Computed values

| formula | symmetry | method | asymmetry parameter of the electric field gradient at P |
|---|---|---|---|
| In4AsP3 | P-43m | r²SCAN+rVV10 | 0.00 |